DFT results

[r2SCAN] Pb4PtIr3O13 in R3m: total spin moment = 0.00 μB per formula unit